Simulation summary

Crystal & Space group & Functional & Result \\
\hline
FeSi-type RuSi & P213 & PW91 & unit cell volume 107.7 Å³; number of formula units Z 4; volume per atom 13.46 Å³ \\
InGa2Al3N6 & P3m1 & PET-OMAD-S (machine-learned potential) & unit cell volume (12 atoms) 138.8 Å³ \\
Pb2SnSi3C6 & P1 & PBEsol & unit cell volume (12 atoms) 166.4 Å³; volume per atom 13.87 Å³ \\
Mg24Al15SbN32 & P1 & r2SCANh & unit cell volume 784.1 Å³; number of atoms in the cell 72 \\